According to PBEsol+DMFT, HfCrNi6 (space group Pmm2) has an electronic specific-heat coefficient γ of 50.792 mJ/(mol K²). As measured, SrSO4 (celestite, Pnma) has a standard entropy of 117 J/(mol K) (298.15 K). According to r²SCAN, SrSO₄ (space group No. 181) has a 50 K vibrational entropy of 11.4 J/(mol K), a 100 K vibrational entropy of 38.4 J/(mol K), a 200 K vibrational entropy of 85.2 J/(mol K), a 298 K vibrational entropy of 121.8 J/(mol K), a 600 K vibrational entropy of 202.2 J/(mol K) and a 1000 K vibrational entropy of 271.8 J/(mol K). According to r²SCAN, Ba2PdCu (space group P21/m) has a hull distance of 37 meV/atom, a cohesion energy of 3.32 eV atom⁻¹, a density of states at the Fermi level of 0.66 per eV per atom, an unrenormalized Sommerfeld coefficient γ0 of 6.20 mJ/(mol K²) and a crystal density of 5.83 g/cm3. At the PBEsol+DMFT level, the scandium titanium zinc nitride Sc₂TiZnN (space group No. 123) ([001] axis strained by -4.5%, remaining dimensions unchanged) shows an electronic specific-heat coefficient γ of 7.555 mJ/(mol K²). According to r²SCAN, Ti4IrZn (space group C2/m) has a hull distance of 31 meV/atom, a cohesion energy of 5.02 eV atom⁻¹, a density of states at the Fermi level of 0.72 per eV per atom, an unrenormalized Sommerfeld coefficient γ0 of 10.14 mJ/(mol K²), a crystal density of 7.94 g/cm3 and an energy of formation including the spin-orbit interaction of -0.465 eV atom⁻¹. According to ab initio molecular dynamics (r2SCAN, at a learned potential's melting point), intermetallic Tm₂Pd₂In (space group No. 127) has a latent heat of fusion (AIMD) of 113.5 kJ/mol, a (V_liquid − V_solid)/V_solid at Tm of 5.3 %, an AIMD crystal volume at the calculated melting temperature of 22.46 Å3/atom, a density ρ in the molten state at the predicted melting temperature (ab initio MD) of 9.34 g/cm3, a mean self-diffusion coefficient D of the liquid at the calculated melting temperature from ab initio molecular dynamics of 1.4 10⁻⁵ cm²/s and an AIMD density of states at the Fermi level of the liquid at the calculated melting point of 0.56 per eV and atom. According to PBEsol, the titanium aluminum oxide Ti₆Al₂O (space group No. 225) has a lowest optical phonon frequency at Γ (imaginary shown as negative) of 170.9 cm^-1, a direction-averaged CLTE at 300 K of 7.575 10⁻⁶/K, a Grüneisen parameter at 300 K of 1.338, a CP(T = 300 K) of 195.48 J/(mol K) and an entropy at 298.15 K of 200.52 J/(mol K). At the PBEsol+DMFT level, intermetallic La₂Pd₂Cu (space group No. 71) shows an electronic specific-heat coefficient γ of 9.045 mJ/(mol K²). According to r²SCAN, intermetallic Mg₃NbRh₄ (space group No. 139) has a hull distance of 0.0 meV/atom, a cohesion energy of 4.78 eV atom⁻¹, a density of states at the Fermi level of 0.29 per eV per atom, an unrenormalized Sommerfeld coefficient γ0 of 5.44 mJ/(mol K²) and a crystal density of 8.01 g/cm3. According to r2SCAN+rVV10, Hf₀.₆₇Al₀.₂₂Ti₀.₁₁O₁.₈₉ glass (remark: a learned potential made the glass) has a vibrational contribution to the entropy at 300 K of 2.21 k_B per atom and a zero-point energy of 73.1 meV/atom. According to PBEsol+DMFT, AgCuO2 (space group C2/m) has an electronic specific-heat coefficient γ of 8.600 mJ/(mol K²). According to r²SCAN, CeMn4Al8 (space group I4/mmm) has a hull distance of 1 meV/atom, a cohesion energy of 3.86 eV atom⁻¹, a density of states at the Fermi level of 0.47 per eV per atom, an unrenormalized Sommerfeld coefficient γ0 of 14.6 mJ/(mol K²) and a crystal density of 4.65 g/cm3.